{"compound": "Fe2BP3O12", "space_group": "P6_3/m", "method": "r2SCAN+U", "bulk modulus [GPa]": 74}
{"compound": "NbEuN2", "space_group": "R-3m", "method": "PBE", "bulk modulus [GPa]": 199}
{"compound": "MoLi2O4", "space_group": "Fd-3m", "method": "PET-OMAD-S (machine-learned potential)", "bulk modulus [GPa]": 80}
{"compound": "LaAgGa2", "space_group": "Cmcm", "system": "no spin", "method": "r2SCAN+rVV10", "bulk modulus [GPa]": 80}
{"compound": "NiAs-type ScTe", "space_group": "P63/mmc", "method": "r²SCAN", "bulk modulus [GPa]": 66}
{"compound": "AuSb2", "space_group": "Pa-3", "system": "P = 2 GPa", "method": "PET-OMAD-S (machine-learned potential)", "bulk modulus [GPa]": 93}
{"compound": "TiCaGeO5", "space_group": "C2/c", "method": "r²SCAN", "bulk modulus [GPa]": 123}
{"compound": "Al4SbAs3", "space_group": "P-43m", "method": "PBE", "bulk modulus [GPa]": 62}
{"compound": "CsLi3F4", "space_group": "Pm-3m", "method": "PET-OMAD-S (machine-learned potential)", "bulk modulus [GPa]": 39}
{"compound": "AgSr2O2Cl", "space_group": "R-3m", "method": "r2SCAN+rVV10", "bulk modulus [GPa]": 58}
{"compound": "Al3Pt2", "space_group": "P-3m1", "method": "PBEsol", "bulk modulus [GPa]": 167}
{"compound": "chalcopyrite AgAlSe2", "space_group": "I-42d", "method": "PBEsol", "bulk modulus [GPa]": 62}
{"compound": "PtS", "space_group": "P4_2/mmc", "system": "P = 5 GPa", "method": "PBEsol", "bulk modulus [GPa]": 172}
{"compound": "YInN2", "space_group": "P-4m2", "method": "PET-OMat-S+D3(BJ) (machine-learned potential)", "bulk modulus [GPa]": 115}
{"compound": "TlScS2", "space_group": "P63/mmc", "method": "r2SCAN+rVV10", "bulk modulus [GPa]": 59}
{"compound": "AlB2N2P", "space_group": "P3m1", "method": "PET-OMat-S (machine-learned potential)", "bulk modulus [GPa]": 195}